Computed values

[HSE06] (001) orthorhombic yttrium orthoferrite surface [Pnma], t_film = 5.1 Å (remark: doubtful: the run may have ended in a false, metastable or unconverged electronic or spin state): conduction band minimum below the vacuum level = 4.47 eV
[LDA] CuZnIn [F-43m]: minimum optical phonon frequency ω_min at the Γ point (imaginary modes negative) = 136.6 cm⁻¹
[r²SCAN+rVV10] K2TbTmTe4 [P2/m] (remark: 4f levels left out): E above hull = 1 meV atom⁻¹, calculated density = 5.51 g/cm^3, SOC-corrected formation energy = -1.631 eV/atom
[r²SCAN with HSE06 band edges] La3Mo4O16F [P-1], S at the F position, optimal growth conditions for forming the defect (remark: further charges may be stable): formation energy (charge +3, Fermi level at VBM) = -5.84 eV, formation energy (charge +2, Fermi level at VBM) = -2.88 eV, formation energy (charge +1, Fermi level at VBM) = -0.58 eV, formation energy (charge 0, Fermi level at VBM) = 2.74 eV, formation energy (charge -1, Fermi level at VBM) = 5.63 eV
[r²SCAN+U+rVV10 shifted to the HSE06 gap] TlMoHCl6 [P1]: computed energy difference ΔE (absorption onset minus band gap) = 0.62 eV, direct optical absorption onset E_onset at 10 μm⁻¹ = 2.41 eV, linear absorption coefficient (direct transitions, 589 nm) = 0.44 per μm, η_max of an ideal 0.5 μm thick solar cell (direct transitions only) = 16.2 %
[r²SCAN+U+rVV10] KCuMnCl5 [C2/c]: potassium electric field gradient (Vzz) = 1.74 ×10²¹ V/m², potassium electric field gradient (EFG) asymmetry parameter = 0.16, magnitude of the K quadrupole coupling constant = 2.54 MHz, position of the highest-frequency peak in the potassium NQR spectrum = 1.28 MHz, copper electric field gradient (Vzz) = -14.3 ×10²¹ V/m², copper electric field gradient (EFG) asymmetry parameter = 0.00
[r²SCAN + SOC] RbTlMnBr6 [P-31c]: orbital moment per Mn atom (M ∥ c) = 0.043 μB, m_orb(Mn) for M ∥ [1 −1 0] = 0.048 μB
[r²SCAN] Ba3Ag8Zn3 [Immm]: Ba 5d PDOS at EF (states/eV/Ba atom) = 0.68, Ag 4d PDOS at EF (states/eV/Ag atom) = 0.031, Zn 3d PDOS at EF (states/eV/Zn atom) = 0.004